Computed values

compound	symmetry	functional	spin magnetisation [T]
yttrium francisite (YCu3O2(SeO3)2Cl)	-	r2SCAN + SOC	0.17
Ni7Cu4Zn	P-1	r2SCAN + SOC	0.29
orthorhombic MnFeCo2	Imm2	r2SCAN + SOC	2.43
monoclinic Fe3Ni2Rh2	C2/m	r2SCAN + SOC	1.66
MnFeZn2	P4mm	r2SCAN + SOC	1.38
tetragonal RhPt2Cu	P4/mmm	r2SCAN + SOC	0.39
monoclinic Co2Ni	C2/m	r2SCAN + SOC	1.59
tetragonal Fe2Co5AlB2	P4/mbm	r2SCAN + SOC	1.22